Within r2SCAN+rVV10 shifted to the HSE06 gap, C9H13NO3S2 (space group Pmn2_1) is found to have a n(0) of 1.75, a high-frequency relative permittivity of 3.05, a 589 nm refractive index of 1.78, a long-wavelength refractive-index anisotropy of 0.124, a birefringence (λ = 589 nm) of 0.144 and a ν_d of 31. Within r2SCAN+rVV10 shifted to the HSE06 gap, C16H22O14P4Pr2 (space group P-1) is found to have a n(0) of 1.73, a high-frequency relative permittivity of 2.99, a 589 nm refractive index of 1.76, a long-wavelength refractive-index anisotropy of 0.194, a birefringence (λ = 589 nm) of 0.221 and a ν_d of 33. Within r2SCAN+rVV10 shifted to the HSE06 gap, C12H19O4P (space group P21) is found to have a n(0) of 1.62, a high-frequency relative permittivity of 2.64, a 589 nm refractive index of 1.65, a long-wavelength refractive-index anisotropy of 0.080, a birefringence (λ = 589 nm) of 0.091 and a ν_d of 36. Na3TmBr6 (space group C2) was studied in r2SCAN+rVV10 shifted to the HSE06 gap, where its n(0) equals 1.74, its high-frequency relative permittivity equals 3.03, its 589 nm refractive index equals 1.77, its long-wavelength refractive-index anisotropy equals 0.008, its birefringence (λ = 589 nm) equals 0.009 and its ν_d equals 34.